DFT results

* Hf₈Mg [I4/mmm, No. 139]: r2SCAN V/N 22 Å³/atom